First-principles data

compound & symmetry & theory & nearest-neighbor distance averaged over Se atoms [Å] & nearest-neighbor distance averaged over S atoms [Å] \\
\hline
monoclinic Cs$_{2}$SrZn$_{2}$Se$_{3}$S & Cm & r2SCAN & 2.440 & 2.408 \\